Simulation summary

Formula; Symmetry; measured; Functional; Paramagnetic Curie–Weiss temperature [K]
As₂BaCo₂O₈; R3̄; Curie-Weiss temperature 35 K (single crystal, in the basal plane, Curie-Weiss fit above 150 K); r²SCAN+U; 35
Ca(VO)2(PO4)2; Fdd2; -; r²SCAN+U; 8.3
SrMgIrO6; P312; -; r2SCAN meta-GGA; 197
BiFe₂O₈Pa; I4̄m2; -; r2SCAN meta-GGA; -373
Cr₂InMnO₆; P1; -; r²SCAN+U; 21
Cr₃Rh₂Ru; P4/mmm; -; r2SCAN meta-GGA; -839
Ba4LaIr3O12; C2/m; -; r2SCAN meta-GGA; -20
MgO₁₀V₄; Pm; -; r²SCAN+U; -78
NNi₃Pt; Pm3̄m; -; r2SCAN meta-GGA; 133
roubaultite (Cu₂U₃O₈(CO₃)₂(OH)₂·4H₂O); -; -; r²SCAN+U+rVV10; 0.67
FeTi(PO4)2; P21/m; -; r²SCAN+U; -11
MnTiV4O12; C2; -; r²SCAN+U; 11
AgAsCoO₄; I4̄; -; r²SCAN+U; 2.5
FeO₆Sc₂V; P1; -; r²SCAN+U; -13
Fe₂H₃O₉P₃; P6₃/m; -; r²SCAN+U; -46